monoclinic manganese palladium oxide (MnPdO4) (space group P21/c), neutral Mn-on-Pd antisite defect, supercell of 36 atoms | r²SCAN | net magnetic moment of the simulation cell (spin only): 3 μ_B | maximum atom-resolved spin moment: 2.575 μ_B
triclinic Rb2 S1 Si1 Te2 (space group P-1) | r2SCAN+rVV10 shifted to the HSE06 gap | calculated onset–gap separation (E_onset − E_gap): 0.40 eV | direct optical absorption onset E_onset at 10 μm⁻¹: 3.54 eV | α_dir(589 nm): 0.00 per μm | η_max of an ideal 0.5 μm thick solar cell (direct transitions only): 3.4 %
trigonal strontium magnesium antimonide (SrMg2Sb2) (space group P-3m1) | r²SCAN | E_f: -0.9 eV atom⁻¹
R-3m SrSn2As2(0001) on Fm-3m AcH2(111) | r2SCAN+rVV10 | W_sep: 0.98 J/m^2 | minimum distance across the interface d_min: 3.25 angstrom | contact potential difference: 1.40 eV
monoclinic ZrO2 (space group P21/c), Ge on Zr's site next to a vacancy of O | r²SCAN | E_b (Ge_Zr^0 + Va_O^+2 ⇌ (Ge_Zr-Va_O)^+2, positive if bound): 0.75 eV | E_b (Ge_Zr^-2 + Va_O^+2 ⇌ (Ge_Zr-Va_O)^0, positive if bound): 2.18 eV | E_b (Ge_Zr^-2 + Va_O^+1 ⇌ (Ge_Zr-Va_O)^-1, positive if bound): 1.69 eV | E_b (Ge_Zr^-2 + Va_O^0 ⇌ (Ge_Zr-Va_O)^-2, positive if bound): 1.16 eV
WTi3C4 (space group P-6m2) | GGA-PBEsol | lowest optical-branch frequency at the BZ center (negative for an imaginary mode): -56.36 1/cm
A-type yttrium(III) oxide (space group P-3m1), strained +5.4% in shear between [0001] and [11-20] | r2SCAN+D3(BJ) | strain energy E_s: 11.22 meV atom⁻¹ | shear stress: 4.953 GPa
triclinic strontium titanium oxide (Sr16Ti12O39) (space group P1) | r2SCAN+U | mean atomic volume: 13 Å³ per atom